Calculated properties

Al₃Sb deposited on a-HfO₂ by r²SCAN with HSE06 band edges (remark: a learned potential made the glass; doubtful) -> p-type Schottky barrier height 4.40 eV
Pt₃Ge₀.₂₅Al₀.₇₅ [I4/mcm], random substitutional alloy by r²SCAN -> average first-neighbour Pt–Ge interatomic distance 2.78 angstrom, average first-neighbour Pt–Al interatomic distance 2.76 angstrom
CoMn₃Sc₂ [Cmcm] by r²SCAN -> NN Mn–Mn separation 2.51 angstrom, Mn–Co nearest-neighbor distance 2.54 angstrom, Sc–Co nearest-neighbor distance 2.91 angstrom
CuFe₃Hf₄ [P4/mmm] by r²SCAN -> E_form -0.13 eV/atom
ScY₂Si₂ [P4/mbm] by r²SCAN -> imaginary part of the dielectric constant due to interband transitions at 3 eV 12, imaginary part of the dielectric constant due to interband transitions at 5 eV 9.3
Sn₂Ca₃O₇ [Pnma] by HSE06 -> theoretical energy gap 4.45 eV
Fe2Ni8Ir [C2/m] by r²SCAN -> Fe–Ni nearest-neighbor distance 2.44 angstrom, NN Ni–Ni separation 2.47 angstrom, Ni–Ir nearest-neighbor distance 2.53 angstrom
AlSr₂BaO₄F [I4/mcm], holes in the valence band by HSE06 + spin-orbit coupling -> Seebeck coefficient (1e+18 cm⁻³ doping, 300 K) 664 μV K⁻¹, Seebeck coefficient (1e+19 cm⁻³ doping, 300 K) 466 μV K⁻¹, Seebeck coefficient (1e+20 cm⁻³ doping, 300 K) 273 μV K⁻¹, Seebeck coefficient (1e+21 cm⁻³ doping, 300 K) 108 μV K⁻¹
TiEuSbO₆ [P312] by r²SCAN -> Eu 5d orbital occupancy per atom 1.0, DOS-weighted average of E − E_VBM over occupied Eu 5d states -2.73 eV, Eu 4f orbital occupancy per atom 6.2, DOS-weighted average of E − E_VBM over occupied Eu 4f states -0.90 eV, Ti 3d orbital occupancy per atom 1.9, DOS-weighted average of E − E_VBM over occupied Ti 3d states -2.97 eV
ZnSb2O4 [P42/mbc] by HSE06 -> ion-clamped dielectric constant 4.17, lowest zone-center optical phonon frequency 50 cm^-1, highest zone-centre phonon wavenumber with the longitudinal-optical (LO) correction 756 cm^-1
ScInB₂O₆ [R-3], antisite scandium on the indium sublattice (Sc_In), in the growth that favours it most by r²SCAN with HSE06 band edges (remark: further charges may be stable) -> E_f(q = 0, EF = E_VBM) -0.05 eV
Mn₃Rb₂S₄ [Ibam] by r²SCAN+rVV10 -> root mean square displacement (RMSD) of S along the crystallographic a axis at 298 K 0.112 angstrom, S rms displacement from equilibrium along b, ⟨u_b²⟩^(1/2), at 298 K 0.112 angstrom, r.m.s. amplitude of thermal vibration of S along the c-axis at T = 298 K 0.113 angstrom
Zr₃C₂Bi [P6₃/mmc] by r²SCAN -> 4d-projected local density of states at the Fermi level per eV per zirconium atom 0.43, 2p-projected local density of states at the Fermi level per eV per carbon atom 0.063, 6s-projected local density of states at the Fermi level per eV per bismuth atom 0.022, 6p-projected local density of states at the Fermi level per eV per bismuth atom 0.41
Bi₂OSe₂ [Cmc2₁], conduction electrons by HSE06 + spin-orbit coupling -> max. power factor/τ (T = 300 K) 2.6 ×10¹⁰ W/(m K² s), max. power factor/τ (T = 600 K) 13 ×10¹⁰ W/(m K² s), max. power factor/τ (T = 900 K) 26 ×10¹⁰ W/(m K² s)
LaSb deposited on a-SiO₂ by r²SCAN with HSE06 band edges (remark: a learned potential made the glass; doubtful) -> p-type Schottky barrier height 6.116 eV
TiScLa₂O₆ [P2₁/c] by r²SCAN+U -> theoretical direct gap Eg^dir 1.39 eV
AlTa [P-6m2] by HSE06 -> density of states within about 0.2 eV of the Fermi energy 0.326 states/eV per atom, mean Fermi velocity ⟨vF⟩ 7.867 10⁵ m/s
Bi₃SeS₃(001) surface [P2₁/m], top layer Bi, then 2 S by r²SCAN+rVV10 -> surface formation energy 0.29 J m-2
CuScₓGa₁₋ₓO₂ (x = 0.233) [R-3m], random substitutional alloy by HSE06 -> theoretical E_gap with SO coupling 2.71 eV, theoretical min. direct Eg (sampled k-points) 3.88 eV, theoretical bandgap bowing coefficient b 0.76 eV
Al₂Ag₂MgCa [P-3m1] by r²SCAN -> average volume per atom 20.9 Å^3/atom
AuGdLa₂O₆ [P-1] by r²SCAN -> absolute value of eQV_zz/h at the gadolinium nucleus 874 MHz, highest ν_NQR(Gd) 440 MHz
NiTaO4 [P2/c], at 300 K by r²SCAN+U -> a-axis phonon thermal conductivity κph 8.3 W m-1 K-1, lattice thermal conductivity κl in the b direction 6.7 W m-1 K-1, κL along c 8.2 W m-1 K-1
NbTi₅C₅ [C2/m] by r²SCAN -> mean Bader effective charge QB of Ti 1.55 e, mean Bader effective charge QB of Nb 1.90 e, mean Bader effective charge QB of C -1.93 e
TaMoN(001)/Fe₂B(001) junction by r²SCAN+rVV10 -> ideal work of separation 2.50 J m-2, minimum distance across the interface d_min 1.51 angstrom, contact potential Vc -2.26 eV